Computed values

Hf1 Mo2 N1 (Cmmm) by DFT-LDA -> formation enthalpy -0.77 eV atom⁻¹
In2Sn2O5 (P21/c) by r²SCAN+rVV10 -> average volume per atom 15.3 Å3/atom
La1 Ni1 O6 Ru1 Sr1 (Pc), double counting: fixed, bands: pbesol, kelvin: 600 by PBEsol+DMFT at 600 K with a fixed double counting -> DMFT magnetic-ion character of the band-edge states (lesser of the two edge values, 0 if there is no gap or a broad band defines it) 32 %
Ho1 Li3 Sb2 (011̄1) (P3̄m1), Li termination above Sb by DFT (r2SCAN) -> electron work function 3.78 eV
As1 La1 S1 Sr1 (R3m) by r²SCAN and r²SCAN+rVV10 -> total (electronic + ionic) dielectric constant 19.3
silver tetrafluoroaurate (I4/mcm), at 300 kelvin by DFT (r2SCAN) -> frequency at 50% cumulative lattice thermal conductivity 35 cm-1, frequency at 90% cumulative lattice thermal conductivity 112 cm-1
H6 Lu1 Na1 Ru1 (F4̄3m) by DFT (r2SCAN) -> lowest Γ-point phonon frequency excluding acoustic modes (imaginary reported as negative) 138.2 cm-1, average high-frequency dielectric constant 4.978, static refractive index n(0) averaged over directions 2.231, birefringence Δn (n_e − n_o) 0.000
Al1 Sc2 Si1 (Amm2) by DFT (r2SCAN) -> average volume per atom 19.6 Å3/atom
Br6 Pa1 Pb1 (R3̄) by r²SCAN+rVV10 -> DOS effective mass m_d* of the conduction band 4.3 mₑ, effective density of states in the conduction band at 300 K 2.2e+20 cm^-3, energy of the next same-spin conduction band above the lowest conduction band 0.01 eV, ΔE from CBM to opposite-spin CBM 0.44 eV, density of states effective mass of holes 25 mₑ, 300 K effective density of valence-band states N_V 3.2e+21 cm^-3
Cd1 K4 P2 (R3̄m) by DFT (PBEsol) -> electron band mass 0.26 mₑ
SrIrCoB2 (I-4m2) by DFT (r2SCAN) -> lowest Γ-point phonon frequency excluding acoustic modes (imaginary reported as negative) 103.3 cm-1
Ta2WVS8 (P-6m2), P substituting for S (site 4 of 4), 1 in 24 by r²SCAN+D3(BJ) -> near-Fermi-level density of states (DOS, window half-width ≈ 0.4 eV) 0.379 states/eV per atom, maximum local spin moment 1.017 μ_B
In1 Pd1 Rh1 Zn1 (F4̄3m) by DFT (r2SCAN) -> lightness in the CIE L*a*b* color space 77, redness (a*) 2, CIELAB b* 11, colour coordinate C* (CIELAB) 11
Si0.875Sn0.125/Si0.03125Ge0.96875 on Ge(001) by HSE06 with spin–orbit coupling -> CBM of Si₀.₀₃₁₂₅Ge₀.₉₆₈₇₅ relative to Si₀.₈₇₅Sn₀.₁₂₅ 0.480 eV, computed band gap E_g of Si₀.₀₃₁₂₅Ge₀.₉₆₈₇₅ 0.733 eV
B4 Ti1 (Immm) by DFT (r2SCAN) -> computed electronic band gap 0.00 eV
P6₃/mmc Ti₂AlC(0001)/F4̄3m AlAs(110) Schottky contact, lattice match 3 by r²SCAN+rVV10 with HSE06 band edges (remark: this method failed a lab check: a barrier's change between two metals on one substrate) -> n-type SBH 0.624 eV, p-type SBH 1.36 eV